Simulation summary

With r²SCAN+U, we obtain for Ca5VO6 in C2/m a m_e* of 0.85 m₀.